First-principles data

When Ba2IrPtGa2 (P21) is calculated with r²SCAN, the net moment is 0.00 μB/formula unit.
When RuAsO4 (I41md) is calculated with r²SCAN, the net magnetic moment is 0.00 μB per formula unit.
We ran r²SCAN on Heusler Pd2SnTm (remark: other calculations of this phase find no net moment) and found that its magnetic moment is 1.68 μB/formula unit.
When B20-type manganese monogermanide is calculated with GGA-PBEsol, the magnetic moment per formula unit is 1.9 μB.
We ran r²SCAN on SrCaF4 (P21/m) and found that its magnetic moment is 0.00 μB/formula unit.
When MnZn7 (Fm-3m) is calculated with r²SCAN, the magnetic moment is 0.00 μB/formula unit.
When Cr2MnFe2B2 (Cmmm) is calculated with r²SCAN (remark: the magnetic order is undecided), the total spin moment per formula unit is 0.00 μB.
When tetragonal intermetallic Hf4VRu5 (No. 123) is calculated with r²SCAN, the magnetic moment is 0.00 μB per formula unit.
We ran r²SCAN on monoclinic rubidium nickel oxide Rb4NiO4 (No. 12) (remark: another spin order may be lower) and found that its net moment is 2.00 μB/formula unit.
When tetragonal F2Fe2OPb2S2 (No. 139) is calculated with GGA-PBEsol (remark: another spin order may be lower), the total spin moment is 7.15 μB per formula unit.
We ran r2SCAN+U on orthorhombic ClF6Pu2 (No. 71) and found that its M_tot per f.u. is 9.0 Bohr magnetons.
We ran r2SCAN+rVV10 on trigonal intermetallic Ni2Pd (No. 164) and found that its total spin moment is 1.9 μB/formula unit.
We ran HSE on GdInO3 (Pnma) (remark: other calculations of this phase find no net moment) and found that its total spin moment is 7.0 μB per formula unit.
We ran r²SCAN on Bi2O3 (Pnma) and found that its magnetic moment per formula unit is 0.00 μB.
When tetragonal intermetallic BaSrZn (No. 129) is calculated with vdW-DF-cx, the magnetic moment per formula unit is 0.00 μB.
We ran GGA-PBE on Gd2MoO4N (P-1) and found that its total spin moment per formula unit is 0.00 μB.
When monoclinic barium tin iodide BaSnI4 (No. 12) is calculated with HSE06+D3, the total spin moment is 0.00 μB/formula unit.
When orthorhombic molybdenum indium gallium oxide Mo2InGaO8 (No. 44) is calculated with GGA-PBEsol (remark: another spin order may be lower), the total spin moment per formula unit is 1.80 μB.
When tetragonal actinium rhodium silicide AcRhSi3 (No. 129) is calculated with r²SCAN, the total spin moment is 0.00 μB per formula unit.
We ran r²SCAN on SmMoO4Cl (C2/m) (remark: 4f moments left out) and found that its total magnetic moment per formula unit is 0.00 μB.
When perovskite KMgF3 (Pm-3m) is calculated with HSE, the total spin moment per formula unit is 0.00 μB.
We ran r²SCAN on Ti3WC4 (Pm-3m) and found that its magnetic moment is 0.00 μB per formula unit.
We ran r²SCAN on Li5Fe2N4 (I222) and found that its total spin moment is 0.00 μB per formula unit.
When HfPt5Sn2 (I4/mmm) is calculated with r²SCAN, the total spin moment is 0.00 μB per formula unit.
When monoclinic iron nickel selenide FeNiSe4 (No. 14) is calculated with r²SCAN (remark: other calculations of this phase find no net moment), the magnetic moment is 1.79 μB/formula unit.
When rhombohedral lithium magnesium gallium oxide Li15Mg2Ga15O32 (No. 166) is calculated with r²SCAN, the magnetic moment is 0.00 μB/formula unit.
When hexagonal iron germanide (No. 191) is calculated with MS2 (remark: other calculations of this phase find no net moment), the M_tot is 1.38 μB per formula unit.
When FeCo2 (Cmcm) is calculated with r²SCAN, the net magnetic moment is 6.65 μB/formula unit.
We ran PBE+U on orthorhombic potassium cadmium cobalt fluoride KCdCoF6 (No. 74) and found that its total magnetic moment is 0.00 μB per formula unit.
When cubic intermetallic LiTi2Co (No. 225) is calculated with r²SCAN, the M_tot per f.u. is 0.00 Bohr magnetons.
We ran PBE+U on monoclinic iron gold fluoride FeAuF4 (No. 12) and found that its total magnetic moment is 0.00 μB/formula unit.
We ran optB88-vdW on tetragonal intermetallic Fe3Co2Pt (No. 123) (remark: another spin order may be lower) and found that its magnetic moment is 11.69 μB/formula unit.